{"compound": "CaAg2Ge", "space_group": "P4/nmm", "method": "r2SCAN", "orbital-resolved DOS at E_F for Ca 3d (eV⁻¹ per Ca atom)": 0.032, "orbital-resolved DOS at E_F for Ag 4d (eV⁻¹ per Ag atom)": 0.015, "orbital-resolved DOS at E_F for Ge 4s (eV⁻¹ per Ge atom)": 0.001, "orbital-resolved DOS at E_F for Ge 4p (eV⁻¹ per Ge atom)": 0.17}
{"compound": "La2PdGa3Ge4", "space_group": "P-4m2", "method": "r2SCAN", "orbital-resolved DOS at E_F for Ge 4p (eV⁻¹ per Ge atom)": 0.24}
{"compound": "Mg3Co2Al7", "space_group": "C2/c", "method": "r2SCAN", "orbital-resolved DOS at E_F for Co 3d (eV⁻¹ per Co atom)": 0.71, "orbital-resolved DOS at E_F for Al 3p (eV⁻¹ per Al atom)": 0.28}
{"compound": "Co4Si", "space_group": "P-1", "method": "r2SCAN", "orbital-resolved DOS at E_F for Co 3d (eV⁻¹ per Co atom)": 0.78, "orbital-resolved DOS at E_F for Si 3p (eV⁻¹ per Si atom)": 0.21}
{"compound": "Pr3Ag4Sn4", "space_group": "Immm", "method": "r2SCAN", "orbital-resolved DOS at E_F for Pr 5d (eV⁻¹ per Pr atom)": 0.37, "orbital-resolved DOS at E_F for Ag 4d (eV⁻¹ per Ag atom)": 0.038, "orbital-resolved DOS at E_F for Sn 5s (eV⁻¹ per Sn atom)": 0.012, "orbital-resolved DOS at E_F for Sn 5p (eV⁻¹ per Sn atom)": 0.20}
{"compound": "LaScTe2", "space_group": "R3m", "method": "r²SCAN+rVV10", "orbital-resolved DOS at E_F for La 5d (eV⁻¹ per La atom)": 0.50, "orbital-resolved DOS at E_F for La 4f (eV⁻¹ per La atom)": 0.13, "orbital-resolved DOS at E_F for Sc 3d (eV⁻¹ per Sc atom)": 0.89, "orbital-resolved DOS at E_F for Te 5s (eV⁻¹ per Te atom)": 0.004, "orbital-resolved DOS at E_F for Te 5p (eV⁻¹ per Te atom)": 0.038}
{"compound": "Ca8PdIn2", "space_group": "C2/m", "method": "r2SCAN", "orbital-resolved DOS at E_F for Ca 3d (eV⁻¹ per Ca atom)": 0.60, "orbital-resolved DOS at E_F for Pd 4d (eV⁻¹ per Pd atom)": 0.064, "orbital-resolved DOS at E_F for In 5s (eV⁻¹ per In atom)": 0.021, "orbital-resolved DOS at E_F for In 5p (eV⁻¹ per In atom)": 0.77}
{"compound": "Gd2Mg3Ni2", "space_group": "Cmmm", "method": "r2SCAN", "orbital-resolved DOS at E_F for Gd 5d (eV⁻¹ per Gd atom)": 0.82, "orbital-resolved DOS at E_F for Gd 4f (eV⁻¹ per Gd atom)": 0.032, "orbital-resolved DOS at E_F for Ni 3d (eV⁻¹ per Ni atom)": 0.41}
{"compound": "Y6RhAs2", "space_group": "P-62m", "method": "r²SCAN+rVV10", "orbital-resolved DOS at E_F for Y 4d (eV⁻¹ per Y atom)": 0.48, "orbital-resolved DOS at E_F for Rh 4d (eV⁻¹ per Rh atom)": 0.17, "orbital-resolved DOS at E_F for As 4s (eV⁻¹ per As atom)": 0.010, "orbital-resolved DOS at E_F for As 4p (eV⁻¹ per As atom)": 0.047}
{"compound": "HfRh4Zn3", "space_group": "P4/mmm", "method": "r2SCAN", "orbital-resolved DOS at E_F for Hf 5d (eV⁻¹ per Hf atom)": 0.25, "orbital-resolved DOS at E_F for Rh 4d (eV⁻¹ per Rh atom)": 0.42, "orbital-resolved DOS at E_F for Zn 3d (eV⁻¹ per Zn atom)": 0.011}
{"compound": "AlIr2O6", "space_group": "P321", "method": "r2SCAN", "orbital-resolved DOS at E_F for Al 3p (eV⁻¹ per Al atom)": 0.017, "orbital-resolved DOS at E_F for Ir 5d (eV⁻¹ per Ir atom)": 1.01, "orbital-resolved DOS at E_F for O 2p (eV⁻¹ per O atom)": 0.30}
{"compound": "Hf2AlB6", "space_group": "P6/mmm", "method": "r2SCAN", "orbital-resolved DOS at E_F for Hf 5d (eV⁻¹ per Hf atom)": 0.35, "orbital-resolved DOS at E_F for Al 3p (eV⁻¹ per Al atom)": 0.014, "orbital-resolved DOS at E_F for B 2p (eV⁻¹ per B atom)": 0.083}
{"compound": "Sr2IrC", "space_group": "Immm", "method": "r²SCAN+rVV10", "orbital-resolved DOS at E_F for Sr 4d (eV⁻¹ per Sr atom)": 0.50, "orbital-resolved DOS at E_F for Ir 5d (eV⁻¹ per Ir atom)": 0.34, "orbital-resolved DOS at E_F for C 2p (eV⁻¹ per C atom)": 0.27}
{"compound": "VCr2Si", "space_group": "P42/mmc", "method": "r2SCAN", "orbital-resolved DOS at E_F for V 3d (eV⁻¹ per V atom)": 0.73, "orbital-resolved DOS at E_F for Cr 3d (eV⁻¹ per Cr atom)": 0.76, "orbital-resolved DOS at E_F for Si 3p (eV⁻¹ per Si atom)": 0.092}
{"compound": "MnAsSe", "space_group": "Pmn21", "method": "r2SCAN", "orbital-resolved DOS at E_F for Mn 3d (eV⁻¹ per Mn atom)": 0.30, "orbital-resolved DOS at E_F for As 4s (eV⁻¹ per As atom)": 0.014, "orbital-resolved DOS at E_F for As 4p (eV⁻¹ per As atom)": 0.43, "orbital-resolved DOS at E_F for Se 4p (eV⁻¹ per Se atom)": 0.13}
{"compound": "Ca3PdSn3", "space_group": "C2/m", "method": "r2SCAN", "orbital-resolved DOS at E_F for Ca 3d (eV⁻¹ per Ca atom)": 0.22, "orbital-resolved DOS at E_F for Pd 4d (eV⁻¹ per Pd atom)": 0.21, "orbital-resolved DOS at E_F for Sn 5s (eV⁻¹ per Sn atom)": 0.017, "orbital-resolved DOS at E_F for Sn 5p (eV⁻¹ per Sn atom)": 0.33}
{"compound": "Pt2Zn3In2", "space_group": "P63/mmc", "method": "r2SCAN", "orbital-resolved DOS at E_F for Pt 5d (eV⁻¹ per Pt atom)": 0.22, "orbital-resolved DOS at E_F for Zn 3d (eV⁻¹ per Zn atom)": 0.009, "orbital-resolved DOS at E_F for In 5s (eV⁻¹ per In atom)": 0.085, "orbital-resolved DOS at E_F for In 5p (eV⁻¹ per In atom)": 0.58}
{"compound": "BaMo3Te3", "space_group": "P63/m", "method": "r²SCAN+rVV10", "orbital-resolved DOS at E_F for Ba 5d (eV⁻¹ per Ba atom)": 0.45, "orbital-resolved DOS at E_F for Mo 4d (eV⁻¹ per Mo atom)": 0.68, "orbital-resolved DOS at E_F for Te 5s (eV⁻¹ per Te atom)": 0.015, "orbital-resolved DOS at E_F for Te 5p (eV⁻¹ per Te atom)": 0.048}
{"compound": "HfPSe", "space_group": "P4/nmm", "method": "r²SCAN+rVV10", "orbital-resolved DOS at E_F for Hf 5d (eV⁻¹ per Hf atom)": 0.43, "orbital-resolved DOS at E_F for P 3p (eV⁻¹ per P atom)": 0.10, "orbital-resolved DOS at E_F for Se 4p (eV⁻¹ per Se atom)": 0.084}
{"compound": "La4Pd2O", "space_group": "I4/mmm", "method": "r2SCAN", "orbital-resolved DOS at E_F for La 5d (eV⁻¹ per La atom)": 1.06, "orbital-resolved DOS at E_F for La 4f (eV⁻¹ per La atom)": 0.079, "orbital-resolved DOS at E_F for Pd 4d (eV⁻¹ per Pd atom)": 0.16, "orbital-resolved DOS at E_F for O 2p (eV⁻¹ per O atom)": 0.019}
{"compound": "MgZrRuRh", "space_group": "P4mm", "method": "r2SCAN", "orbital-resolved DOS at E_F for Zr 4d (eV⁻¹ per Zr atom)": 0.38, "orbital-resolved DOS at E_F for Ru 4d (eV⁻¹ per Ru atom)": 0.41, "orbital-resolved DOS at E_F for Rh 4d (eV⁻¹ per Rh atom)": 0.42}
{"compound": "Rh4GeAs3", "space_group": "Pm", "method": "r2SCAN", "orbital-resolved DOS at E_F for Rh 4d (eV⁻¹ per Rh atom)": 0.50, "orbital-resolved DOS at E_F for Ge 4s (eV⁻¹ per Ge atom)": 0.042, "orbital-resolved DOS at E_F for Ge 4p (eV⁻¹ per Ge atom)": 0.14, "orbital-resolved DOS at E_F for As 4s (eV⁻¹ per As atom)": 0.061, "orbital-resolved DOS at E_F for As 4p (eV⁻¹ per As atom)": 0.23}
{"compound": "rubidium hexabromoantimonate(IV)", "space_group": "Fm-3m", "method": "r²SCAN+rVV10", "orbital-resolved DOS at E_F for Sb 5s (eV⁻¹ per Sb atom)": 0.76, "orbital-resolved DOS at E_F for Sb 5p (eV⁻¹ per Sb atom)": 0.012, "orbital-resolved DOS at E_F for Br 4p (eV⁻¹ per Br atom)": 0.37}
{"compound": "NbPd2Au", "space_group": "Pm", "method": "r2SCAN", "orbital-resolved DOS at E_F for Nb 4d (eV⁻¹ per Nb atom)": 1.34, "orbital-resolved DOS at E_F for Pd 4d (eV⁻¹ per Pd atom)": 0.24, "orbital-resolved DOS at E_F for Au 5d (eV⁻¹ per Au atom)": 0.11}